Compound  Symmetry  Case  Theory  Result
Sc6CoRu  I4/mmm  -  r2SCAN  abs(C$_{Q}$) for Ru 7.70 MHz; highest nuclear quadrupole resonance frequency of ruthenium 2.31 MHz
Tb11In6Ge4  I4/mmm  -  r2SCAN  avg. Bader vol. (Tb) 19.7 Å3; avg. Bader vol. (In) 32.3 Å3; avg. Bader vol. (Ge) 32.7 Å3
TlUSe2Cl  P21/m  -  r²SCAN+rVV10 shifted to the HSE06 gap  refractive index for 589 nm light polarised parallel to the c-axis 2.30; refractive index at 589 nm normal to the bc plane 2.49; refractive index n$_{b}$ at 589 nm 2.77
CsK2AsO4  I-42m  +0.5% uniaxial strain along [110]  PBEsol  strain energy 0.017 meV atom⁻¹; uniaxial normal stress (compression negative) 0.067 GPa
NiPtCuAl3  Pmm2  -  LAK  density of states within about 0.2 eV of the Fermi energy 0.414 states/eV per atom
ZnMg$_{3}$O$_{4}$  Cm  -  r2SCAN  α$_{a}$ (300 K) 2.2 10⁻⁶/K; b-axis CTE at room temperature 6.4 10⁻⁶/K; axial thermal expansivity α$_{c}$ at room temperature 7.1 10⁻⁶/K
Rh$_{2}$Ni$_{2}$Ti$_{3}$  C2/m  -  r2SCAN  bulk modulus B$_{0}$ 191 GPa
InPt$_{2}$Mg  P4/mmm  -  r2SCAN  bare intraband plasma frequency ħω_p 7.20 eV; lowest unscreened intraband plasma energy over electric-field directions 6.05 eV; Q$_{LSP}$ (−ε′/ε″) at 633 nm 0.19; total solar absorptance of an opaque surface 35 %; light transmittance τ$_{v}$ of a 10 nm layer 31 %; mean ε2 over 800–2500 nm (interband only, no Drude term) 15